Computed values

When LuSc3C2Cl4 (Pm) is calculated with SevenNet-l3i5+D3(BJ) (machine-learned potential), the volume of the conventional unit cell (Z = 1) is 186.0 Å³.
We ran PET-OMAD-S (machine-learned potential) on SnSi3 (P3m1) and found that its volume of the conventional unit cell is 92.99 Å³ and its number of formula units Z is 1.
When SnO2 (P4_2/nmc) is calculated with LDA, the volume of the conventional unit cell (6 atoms) is 66.45 Å³.
We ran PBE+U on La4Fe3O10 (I4/mmm) and found that its volume of the conventional unit cell (Z = 2) is 446.1 Å³ and its volume per atom is 13.12 Å³.
When Mg3Pd4Hg2 (P-3m1) is calculated with HSE06, the volume of the conventional unit cell is 153.3 Å³ and the number of atoms in the cell is 9.
We ran MACE-MPA-0 (machine-learned potential) on rocksalt LiI and found that its volume of the conventional unit cell is 221.5 Å³ and its number of atoms in the cell is 8.
When Ru3Ga (Pm-3m) is calculated with LDA, the volume of the conventional unit cell is 53.11 Å³ and the number of formula units Z is 1.
When Ba3SrN4I2 (P1) is calculated with HSE06, the volume of the conventional unit cell is 262.2 Å³ and the number of formula units Z is 1.